Computed values

Q: What does PBE give for SnGeO₄ (space group No. 3)?
A: The cell volume is 294.2 Å³ and the number of atoms in the cell is 18.

Q: What does r2SCAN give for Fe₄ErP₂ (space group No. 136)?
A: The conventional cell volume (14 atoms) is 191.0 Å³.

Task: estimate the PET-OMat-S (machine-learned potential) result for Pt₃Ti₃Ge₂Si (space group No. 189).
Answer: volume of the unit cell 140.3 Å³ and number of atoms in the cell 9

Task: estimate the r²SCAN+rVV10 result for Mn2As2Se5 (space group P63/mmc).
Answer: unit cell volume (Z = 2) 388.8 Å³